P42/mnm MgF2(110) on graphene by r²SCAN+rVV10 (remark: an idealized interface; this method failed its lab check) => inverse interfacial capacitance density in the static limit 12.1 m²/F, relaxed-ion interfacial contribution to the equivalent oxide thickness 4.2 angstrom